{"compound": "cubic Laves phase SrPd2", "method": "RPBE", "volume of the unit cell (24 atoms) [Å³]": 519.9}
{"compound": "LiIr", "space_group": "P63/mmc", "method": "r2SCAN+rVV10", "volume of the unit cell (4 atoms) [Å³]": 52.56}
{"compound": "TaO", "space_group": "#166", "method": "DFT-LDA", "volume of the unit cell (hexagonal axes) [Å³]": 63.20, "number of formula units Z": 3}
{"compound": "mcbirneyite (Cu3V2O8)", "method": "r2SCAN+U", "volume of the unit cell [Å³]": 155.5, "number of formula units Z": 1}
{"compound": "Zr2CoSi3", "space_group": "#194", "method": "HISS", "volume of the unit cell (Z = 2) [Å³]": 170.3}
{"compound": "ZrO2", "space_group": "Pca21", "method": "DFT-LDA", "volume of the unit cell (12 atoms) [Å³]": 132.0}
{"compound": "CsHSe", "space_group": "#11", "method": "GGA-PBEsol", "volume of the unit cell [Å³]": 193.8, "number of formula units Z": 2}
{"compound": "Li3Sb", "space_group": "#225", "method": "GGA-PBEsol", "volume of the unit cell (Z = 4) [Å³]": 273.0}
{"compound": "FeCo5Ga6", "space_group": "Immm", "method": "PET-OMat-S (machine-learned potential)", "volume of the unit cell [Å³]": 287.6, "number of formula units Z": 2}
{"compound": "MoNiCu", "space_group": "P3m1", "method": "PET-OMat-S (machine-learned potential)", "volume of the unit cell (Z = 1) [Å³]": 39.11}
{"compound": "Mn2CrTaO6", "space_group": "R3", "method": "r2SCAN+U", "volume of the unit cell (hexagonal axes, Z = 3) [Å³]": 328.2}
{"compound": "CaMgLa4Se6", "space_group": "#10", "method": "GGA-PBEsol", "volume of the unit cell [Å³]": 311.0, "number of atoms in the cell": 12}